r2SCAN predicts that Pt₃RhSr₂ (R3̄m) has a volume-normalised absorption cross-section of a small spherical particle in water over 400–700 nm of 21 μm²/μm³ and a volume-normalised absorption cross-section of a small spherical particle in water over 700–1350 nm of 4.3 μm²/μm³. r2SCAN gives AuHfZr (P4/mmm) a volume-normalised absorption cross-section of a small spherical particle in water over 400–700 nm of 12 μm²/μm³ and a volume-normalised absorption cross-section of a small spherical particle in water over 700–1350 nm of 4.8 μm²/μm³. r2SCAN+rVV10 gives Br₂La₂P (P3̄m1) a volume-normalised absorption cross-section of a small spherical particle in water over 400–700 nm of 9.1 μm²/μm³ and a volume-normalised absorption cross-section of a small spherical particle in water over 700–1350 nm of 17 μm²/μm³. r2SCAN gives As₃Ca₂Cu₄Sn (P4̄m2) a volume-normalised absorption cross-section of a small spherical particle in water over 400–700 nm of 15 μm²/μm³ and a volume-normalised absorption cross-section of a small spherical particle in water over 700–1350 nm of 7.9 μm²/μm³. r2SCAN predicts that La7Sn3N2 (Cmmm) has a volume-normalised absorption cross-section of a small spherical particle in water over 400–700 nm of 18 μm²/μm³ and a volume-normalised absorption cross-section of a small spherical particle in water over 700–1350 nm of 7.1 μm²/μm³. r2SCAN gives BaAuGa2Sn (Imm2) a volume-normalised absorption cross-section of a small spherical particle in water over 400–700 nm of 15 μm²/μm³ and a volume-normalised absorption cross-section of a small spherical particle in water over 700–1350 nm of 5.4 μm²/μm³. r2SCAN gives Mg4Pd3In8 (P-4m2) a volume-normalised absorption cross-section of a small spherical particle in water over 400–700 nm of 9.6 μm²/μm³ and a volume-normalised absorption cross-section of a small spherical particle in water over 700–1350 nm of 1.5 μm²/μm³. r2SCAN gives InSn₂Zn₂ (P4/mbm) a volume-normalised absorption cross-section of a small spherical particle in water over 400–700 nm of 3.7 μm²/μm³ and a volume-normalised absorption cross-section of a small spherical particle in water over 700–1350 nm of 0.96 μm²/μm³. r2SCAN gives Ge₂La₃Sn₂ (Immm) a volume-normalised absorption cross-section of a small spherical particle in water over 400–700 nm of 14 μm²/μm³ and a volume-normalised absorption cross-section of a small spherical particle in water over 700–1350 nm of 6.5 μm²/μm³. r2SCAN+rVV10 predicts that Ba2GeSbAs (P21/m) has a volume-normalised absorption cross-section of a small spherical particle in water over 400–700 nm of 11 μm²/μm³ and a volume-normalised absorption cross-section of a small spherical particle in water over 700–1350 nm of 5.1 μm²/μm³. r2SCAN gives ordered In₀.₂Ga₀.₄Al₀.₄ (C2/m) a volume-normalised absorption cross-section of a small spherical particle in water over 400–700 nm of 5.2 μm²/μm³ and a volume-normalised absorption cross-section of a small spherical particle in water over 700–1350 nm of 2.0 μm²/μm³. r2SCAN predicts that ScCuAl4 (Cmcm) has a volume-normalised absorption cross-section of a small spherical particle in water over 400–700 nm of 9.3 μm²/μm³ and a volume-normalised absorption cross-section of a small spherical particle in water over 700–1350 nm of 3.7 μm²/μm³. r2SCAN predicts that K₂Mg₅Sn₃ (I4/mmm) has a volume-normalised absorption cross-section of a small spherical particle in water over 400–700 nm of 8.0 μm²/μm³ and a volume-normalised absorption cross-section of a small spherical particle in water over 700–1350 nm of 1.8 μm²/μm³. r2SCAN gives Ge₃SSc₈Se₄ (R3̄m) a volume-normalised absorption cross-section of a small spherical particle in water over 400–700 nm of 17 μm²/μm³ and a volume-normalised absorption cross-section of a small spherical particle in water over 700–1350 nm of 7.1 μm²/μm³. r2SCAN predicts that CLa₂Ru₂Si₂ (C2/m) has a volume-normalised absorption cross-section of a small spherical particle in water over 400–700 nm of 13 μm²/μm³ and a volume-normalised absorption cross-section of a small spherical particle in water over 700–1350 nm of 5.8 μm²/μm³. r2SCAN predicts that Cu₄GeMg (F4̄3m) has a volume-normalised absorption cross-section of a small spherical particle in water over 400–700 nm of 14 μm²/μm³ and a volume-normalised absorption cross-section of a small spherical particle in water over 700–1350 nm of 1.7 μm²/μm³.